Simulation summary

ZnCdHg₄S₂Se₄ in Cm, +3% biaxial strain in the (100) plane; DFT-r2SCAN; volume 28 Å³ per atom
LiRa₂ReO₆ in Fm3̄m; r2SCAN shifted to the HSE06 gap; onset of direct absorption at 10 per μm 3.85 eV; direct absorption at 589 nm 0.00 per μm; efficiency of an ideal solar cell 0.5 μm thick by direct absorption 0.9 %